DFT results

crystal; symmetry; theory; energy relative to the Cc phase [meV per atom]
fluorite-type SnO2; Fm-3m; DFT-PBEsol; -208.0